Simulation summary

According to r2SCAN meta-GGA, potassium calcium magnesium fluoride (K2CaMgF6) (space group #225) (remark: doubtful: the cell and its end members may not have kept one structure) has an energy of mixing from KMgF3 and KCaF3 in the Pm-3m structure of -6.471 meV/atom.